crystal	symmetry	functional	result
KHo2CuSe4	No. 63	r²SCAN+rVV10	rms vibrational amplitude of potassium along a single axis at T = 298 K 0.132 angstrom; rms vibrational amplitude of holmium along a single axis at T = 298 K 0.090 angstrom; rms vibrational amplitude of copper along a single axis at T = 298 K 0.117 angstrom; rms vibrational amplitude of selenium along a single axis at T = 298 K 0.096 angstrom
AgIn5Se8	No. 111	r²SCAN+rVV10	rms vibrational amplitude of silver along a single axis at T = 298 K 0.190 angstrom; rms vibrational amplitude of indium along a single axis at T = 298 K 0.124 angstrom; rms vibrational amplitude of selenium along a single axis at T = 298 K 0.126 angstrom
alpha-MgPd3	No. 139	r2SCAN	rms vibrational amplitude of magnesium along a single axis at T = 298 K 0.092 angstrom; rms vibrational amplitude of palladium along a single axis at T = 298 K 0.082 angstrom
Tl2PbZrS4	No. 15	r²SCAN+rVV10	rms vibrational amplitude of thallium along a single axis at T = 298 K 0.152 angstrom; rms vibrational amplitude of lead along a single axis at T = 298 K 0.124 angstrom; rms vibrational amplitude of zirconium along a single axis at T = 298 K 0.098 angstrom; rms vibrational amplitude of sulfur along a single axis at T = 298 K 0.109 angstrom
RbBa2BiO5	Immm	r2SCAN	rms vibrational amplitude of rubidium along a single axis at T = 298 K 0.156 angstrom; rms vibrational amplitude of barium along a single axis at T = 298 K 0.084 angstrom; rms vibrational amplitude of bismuth along a single axis at T = 298 K 0.068 angstrom; rms vibrational amplitude of oxygen along a single axis at T = 298 K 0.117 angstrom
neodymium hydroxychloride (Nd(OH)2Cl)	No. 11	r2SCAN	rms vibrational amplitude of neodymium along a single axis at T = 298 K 0.080 angstrom; rms vibrational amplitude of oxygen along a single axis at T = 298 K 0.093 angstrom; rms vibrational amplitude of hydrogen along a single axis at T = 298 K 0.168 angstrom; rms vibrational amplitude of chlorine along a single axis at T = 298 K 0.110 angstrom
Y2B3C2	No. 65	r2SCAN	rms vibrational amplitude of yttrium along a single axis at T = 298 K 0.064 angstrom; rms vibrational amplitude of boron along a single axis at T = 298 K 0.076 angstrom; rms vibrational amplitude of carbon along a single axis at T = 298 K 0.071 angstrom
lithium lutetium silicate (LiLuSiO4)	No. 62	r2SCAN	rms vibrational amplitude of lithium along a single axis at T = 298 K 0.155 angstrom; rms vibrational amplitude of lutetium along a single axis at T = 298 K 0.067 angstrom; rms vibrational amplitude of silicon along a single axis at T = 298 K 0.068 angstrom; rms vibrational amplitude of oxygen along a single axis at T = 298 K 0.086 angstrom
Cs2P2S6	No. 71	r²SCAN+rVV10	rms vibrational amplitude of cesium along a single axis at T = 298 K 0.165 angstrom; rms vibrational amplitude of phosphorus along a single axis at T = 298 K 0.148 angstrom; rms vibrational amplitude of sulfur along a single axis at T = 298 K 0.166 angstrom
half-Heusler lithium zinc nitride	-	r2SCAN	rms vibrational amplitude of lithium along a single axis at T = 298 K 0.098 angstrom; rms vibrational amplitude of zinc along a single axis at T = 298 K 0.077 angstrom; rms vibrational amplitude of nitrogen along a single axis at T = 298 K 0.068 angstrom
CaNi2Si2	No. 139	r2SCAN	rms vibrational amplitude of calcium along a single axis at T = 298 K 0.079 angstrom; rms vibrational amplitude of nickel along a single axis at T = 298 K 0.080 angstrom; rms vibrational amplitude of silicon along a single axis at T = 298 K 0.078 angstrom
ZnMnO2	No. 122	r²SCAN+U	rms vibrational amplitude of zinc along a single axis at T = 298 K 0.091 angstrom; rms vibrational amplitude of manganese along a single axis at T = 298 K 0.095 angstrom; rms vibrational amplitude of oxygen along a single axis at T = 298 K 0.091 angstrom
ZnCoFe4O8	No. 216	r²SCAN+U	rms vibrational amplitude of zinc along a single axis at T = 298 K 0.073 angstrom; rms vibrational amplitude of cobalt along a single axis at T = 298 K 0.070 angstrom; rms vibrational amplitude of iron along a single axis at T = 298 K 0.067 angstrom; rms vibrational amplitude of oxygen along a single axis at T = 298 K 0.071 angstrom